First-principles data

| crystal | symmetry | method | result |
|---|---|---|---|
| Pd₃ZrTe₂Se₆ | P1 | PET-OMAD-S (machine-learned potential) | cell volume V (Z = 1) 260.6 Å³ |
| HfTaAl | P63/mmc | vdW-DF | cell volume V 113.4 Å³; number of formula units Z 2 |
| Zn₈Se₇S | F-43m | hybrid DFT (HSE06) | cell volume V 1455 Å³; number of formula units Z 4; volume per atom 22.74 Å³ |
| C₁₀H₁₆N₂O₃Se₄ | C2/c | rVV10 | cell volume V (Z = 4) 1555 Å³; volume per atom 11.11 Å³ |
| orthorhombic perovskite neodymium scandate | - | DFT (PBEsol) | cell volume V (20 atoms) 252.1 Å³; volume per atom 12.60 Å³ |
| PuYBr₆ | C2 | r2SCAN+rVV10 | cell volume V (Z = 2) 568.0 Å³; volume per atom 35.50 Å³ |
| Cu2UO4 | C2/m | r2SCAN+rVV10 | cell volume V 170.5 Å³; number of atoms in the cell 14 |
| AgScSTe | Pmm2 | DFT (PBEsol) | cell volume V 88.82 Å³; number of formula units Z 1 |